First-principles data

r2SCAN gives monoclinic Yb2Pd3Ga9 (space group C2/c) a states at the Fermi level of 0.19 per eV per atom. r2SCAN gives tetragonal Ca4ScPd5 (space group P4/mmm) a states at the Fermi level of 0.41 per eV per atom. r2SCAN gives BC8 Si a states at the Fermi level of 0.037 per eV per atom. r2SCAN gives hexagonal Ta4GaC3 (space group P63/mmc) a states at the Fermi level of 0.30 per eV per atom. r2SCAN gives rhombohedral Ba2MgAg6Ga (space group R-3m) a states at the Fermi level of 0.48 per eV per atom. r2SCAN+rVV10 predicts that monoclinic Tc2O3Cl4 (space group C2/m) has a states at the Fermi level of 0.11 per eV per atom. r2SCAN gives trigonal ZrPd3In2 (space group P-3m1) a states at the Fermi level of 0.51 per eV per atom. r2SCAN+rVV10 gives monoclinic Y6As2TeSe3 (space group C2/m) a states at the Fermi level of 0.32 per eV per atom. r2SCAN predicts that rhombohedral NiMnS3 (space group R-3) has a states at the Fermi level of 0.048 per eV per atom. r2SCAN gives cubic ScHfRh2 (space group Fm-3m) a states at the Fermi level of 0.78 per eV per atom. r2SCAN predicts that tetragonal Ba5Pb3 (space group I4/mcm) has a states at the Fermi level of 0.21 per eV per atom. r2SCAN gives ZnInGa5 (space group P4/mmm) a states at the Fermi level of 0.34 per eV per atom.